r2SCAN gives Na2PbNpF8 (Pmmm) an effective DOS N_v (T = 300 K) of 1e+21 cm^-3, a ΔE to next VB (same spin) of 0.01 eV and a magnitude of the VBM offset between spin channels of 0.29 eV. r2SCAN predicts that Rb3(O2)2F (Immm) has an effective DOS N_v (T = 300 K) of 3.5e+20 cm^-3, a ΔE to next VB (same spin) of 0.11 eV and a magnitude of the VBM offset between spin channels of 0.57 eV. r2SCAN gives KLiRuF6 (P312) an effective DOS N_v (T = 300 K) of 2.4e+21 cm^-3 and a magnitude of the VBM offset between spin channels of 0.75 eV. r2SCAN+U+rVV10 gives CsCuVCl6 (C2) an effective DOS N_v (T = 300 K) of 7.9e+20 cm^-3, a ΔE to next VB (same spin) of 0.02 eV and a magnitude of the VBM offset between spin channels of 0.32 eV. r2SCAN+U gives CdInVF6 (C2) an effective DOS N_v (T = 300 K) of 2.7e+20 cm^-3, a ΔE to next VB (same spin) of 0.10 eV and a magnitude of the VBM offset between spin channels of 0.61 eV. r2SCAN+rVV10 predicts that KLiOsBr6 (P-31c) has an effective DOS N_v (T = 300 K) of 4.7e+20 cm^-3, a ΔE to next VB (same spin) of 0.00 eV and a magnitude of the VBM offset between spin channels of 0.45 eV. r2SCAN+rVV10 gives K2Cr2USe6 (C2/m) an effective DOS N_v (T = 300 K) of 3.3e+20 cm^-3, a ΔE to next VB (same spin) of 0.00 eV and a magnitude of the VBM offset between spin channels of 0.79 eV. r2SCAN gives Sr2Cu(BO3)2 (P2_1/c) an effective DOS N_v (T = 300 K) of 6.5e+19 cm^-3, a ΔE to next VB (same spin) of 0.19 eV and a magnitude of the VBM offset between spin channels of 0.74 eV.